Calculated properties

LDA gives a (100) slab of ZrMn2Ge2 [I4/mmm] (3.8-Å-thick slab) a DOS within ~0.2 eV of EF of 0.976 states/eV per atom, a spin polarization P close to the Fermi level of -13.25 % and a maximum local spin moment of 4.083 Bohr magnetons.

As measured, SrO2 (I4/mmm) has a formation enthalpy of -153.6 kcal/mol (298 K). BEEF-vdW gives SrO2 [C2/c] a formation energy per atom of -2.0 eV atom⁻¹.

HSE06 predicts that Sn3TiO8 [Immm] (+1% biaxial strain parallel to (001)) has an electron effective mass of 0.40 mₑ.

r²SCAN predicts that Al7Ir5Ca6 [P6_3/mcm] has a mean Bader effective charge QB of Ca of 1.31 e, a mean Bader effective charge QB of Ir of -3.27 e and a mean Bader effective charge QB of Al of 1.21 e.

r²SCAN gives InMg5 [P-62m] a DOS at the Fermi level of 0.46 per eV per atom.

r2SCAN+rVV10 predicts that Cs2MnNp2Se6 [C2/m] has a formation energy per atom of -1.5 eV atom⁻¹.

r²SCAN predicts that SrNiAs [P63/mmc] has a logarithmic volume derivative of the magnetic moment of 0.68 and a bulk modulus of elasticity of 72.6 GPa.

r²SCAN predicts that InPdBa4 [C2/c] has a Ba 5p orbital occupancy per atom of 6.0, a barycentre of the filled part of the Ba 5p band referenced to the Fermi energy of -14.51 eV, a Pd 4d orbital occupancy per atom of 9.7, a barycentre of the filled part of the Pd 4d band referenced to the Fermi energy of -2.83 eV, an In 5s orbital occupancy per atom of 1.7 and a barycentre of the filled part of the In 5s band referenced to the Fermi energy of -4.96 eV.

r²SCAN gives Pt4GaAl [Cmcm] an unscreened Drude plasma energy of 3.64 eV, a lowest unscreened intraband plasma energy over electric-field directions of 3.18 eV, an energy of the lowest plasmon mode of 18.70 eV, a solar absorptivity of the opaque material of 40 %, a T_lum (film thickness 10 nm) of 20 % and a width of the hyperbolic region of 0.00 eV.

r2SCAN with HSE06 band edges predicts that a vacancy on the O sublattice (V_{O}) in tetragonal TaYBa2O6 (Wyckoff 4e, x = 0, y = 0, z = 0.26) (remark: further charges may be stable) has a number of singly occupied orbitals in the +2 charge state of 0.00, a number of singly occupied orbitals in the +1 charge state of 1 and a number of singly occupied orbitals in the 0 charge state of 0.00.

r²SCAN gives Zn4Au2Sc [P4_2/mnm] a reflectance at 450 nm of 60 %, a reflectance at 550 nm of 58 %, a reflectance at 633 nm of 60 % and a reflectance at 650 nm of 61 %.

PBEsol predicts that Al2CuPt [I4/mmm] has a Debye temperature (elastic) of 273.2 K.

r2SCAN with HSE06 band edges predicts that N at the Se position (N_{Se}) in Cu2B2SeS3 [C2] (optimal growth conditions for forming the defect) has an energy of formation for net charge 0 with the electron chemical potential at the VBM of 3.30 eV and an energy of formation for net charge -1 with the electron chemical potential at the VBM of 3.39 eV.

MACE-MPA-0 (machine-learned potential) gives HfGe3O8 [Pm] a V/N of 15 Å³ per atom.

r²SCAN predicts that Mo2GdSiC [Cmcm] has a max. atomic moment of 7.00 Bohr magnetons, a saturation magnetisation μ_0M_s of 0.00 T, an absolute DOS spin polarization at EF of 0.00 % and a magnetic energy difference ΔE = E_other − EFM (lowest-energy other order) of -6 meV per magnetic atom.

Experimentally, Li2S (Fm-3m) has a = 5.7 Å (fluorite). PBE+D3 predicts that antifluorite Li2S has a lattice parameter a of 5.569 Å.

r²SCAN predicts that GaSm [Cmcm] has a mean Bader effective charge QB of Sm of 1.36 e and a mean Bader effective charge QB of Ga of -1.36 e.

r2SCAN with HSE06 band edges gives H at an interstitial site (H_{i}) in Al4BaO7 [Pmn2_1] (optimal growth conditions for forming the defect) (remark: further charges may be stable) an energy of formation for net charge +1 with the electron chemical potential at the VBM of -2.48 eV and an energy of formation for net charge -1 with the electron chemical potential at the VBM of 6.36 eV.

r2SCAN+rVV10 predicts that C24H30N2O6 [P1] has a me* (DOS) of 7.9 mₑ, a Nc at 300 K of 5.6e+20 per cm³, an energy offset of the second conduction band from the first of 0.55 eV, a hole effective mass of 9.5 mₑ, an effective hole mass for density of states calculations of 6.1 mₑ and a Nv at 300 K of 3.8e+20 per cm³.

PET-MAD-S 1.6+D3(BJ) (machine-learned potential) gives BiSeBr [P6_3mc] (+0.75% biaxial strain parallel to (0001)) an energy difference ΔE with respect to the unstrained lattice of 0.635 meV atom⁻¹ and a mean in-plane normal stress in the tension-positive convention of 0.424 GPa.

r2SCAN+rVV10 predicts that Ba4Sb2F [I4/mmm] has a mean interband ε″ (800–2500 nm) of 4.1.

r2SCAN with HSE06 band edges predicts that antisite Pt on the Na sublattice (Pt_{Na}) in PtNa2Se2 [Cmc2_1] (4a site (0, 0.06, 0), most favorable growth conditions for the defect) has a formation energy (EF = Eg/2) of 1.30 eV.

In the lab, CdSe (hexagonal, point group 6mm, P63mc) shows a thermal conductivity of 6.2 W/(m K) (single crystal, in the basal plane, 293 K). r2SCAN+rVV10 predicts that zincblende CdSe (temperature: 300) has a largest principal value of the r2SCAN BTE lattice thermal conductivity tensor at 300 K of 7.08 W/m·K, a mean κ_lat at 300 K with no phonon–isotope scattering (r2SCAN phonon BTE) of 7.32 W/m·K, a relative weight of four-phonon processes in the scattering of heat-conducting phonons at 300 K (r2SCAN Boltzmann transport) of 41.7 %, a phonon mean free path at 50% cumulative lattice thermal conductivity at 300 K (BTE, r2SCAN) of 147.6 nm, a κL along a at 300 K (BTE, r2SCAN) of 7.08 W/m·K and a κph(300 K) parallel to b from the Peierls–Boltzmann equation at the r²SCAN level of 7.08 W/m·K.

r2SCAN + spin-orbit coupling predicts that electron transport in V2Ba3S8 [R-3m] (remark: The undoped crystal's own electrons and holes change the coefficient by 10 μV/K or more up to 10¹⁸ per cm³ at 900 K, and the second set's often at heavier doping and lower temperature too. Those values hang on the gap, and on giving electrons and holes the same relaxation time. r2SCAN usually makes a gap too narrow. HSE06 gives these bands a gap of 2.12 eV) has a peak relaxation-time-normalized power factor at 300 K of 14 ×10¹⁰ W/(m K² s), a peak relaxation-time-normalized power factor at 600 K of 16 ×10¹⁰ W/(m K² s) and a peak relaxation-time-normalized power factor at 900 K of 16 ×10¹⁰ W/(m K² s).